Simulation summary

[r²SCAN] F6ThZn(10-10) (space group R-3m) (remark: perhaps lowered by a distortion): γ_surf = 0.42 J m⁻²
[MS0] double perovskite Ba2CaO6Te(1 1 0), 5.9 Å film (remark: doubtful: it includes the strain energy of another functional's geometry): γ_surf = 1.16 J m⁻²
[r²SCAN] ZrAl2 (zirconium dialuminide) (space group Fd-3m), (1 0 0) surface: γ_surf = 1.84 J m⁻²
[r²SCAN+D3(BJ)-ATM+SOC] NbSi6TaW(1 0 0) (space group Fmm2), 4.6 Å film (remark: doubtful: it includes the strain energy of another functional's geometry): γ_surf = 2.36 J m⁻²
[r²SCAN] B2Ni3Zn(2 0 1) (space group C2/m), no spin: γ_surf = 2.02 J m⁻²
[r²SCAN+U+rVV10] cuprite (red copper oxide), (1 1 1) surface: γ_surf = 0.97 J m⁻²
[r²SCAN] Ba2O6SrTe(10-11) (space group R-3) (remark: perhaps lowered by a distortion): γ_surf = 1.08 J m⁻²
[r²SCAN] CrRu3(10-12) (space group P6_3/mmc): γ_surf = 2.80 J m⁻²
[r²SCAN] CuGeS7Sm3(10-12) (space group P6_3): γ_surf = 0.77 J m⁻²
[r²SCAN+rVV10] Pt2Ru(0001) (space group P6_3/mmc): γ_surf = 1.93 J m⁻²
[r²SCAN] MnRuSi(11-21) (space group P-62m): γ_surf = 1.96 J m⁻²
[GGA-PBEsol] Cr8LaSi8Th3(1 0 1) (space group P4/mmm): γ_surf = 1.87 J m⁻²
[r²SCAN] MgNbB4 (space group P6/mmm), (0001) surface: γ_surf = 1.83 J m⁻²
[r²SCAN] K2PaF7 (space group C2/c), (20-1) surface, ending in half a plane of F over F: γ_surf = 0.30 J m⁻²
[r²SCAN] Pb2Pt(3 1 0) (space group I4/mcm): γ_surf = 0.43 J m⁻²
[r²SCAN+rVV10] AlTa3(3 1 0) (space group Pm-3n): γ_surf = 2.76 J m⁻²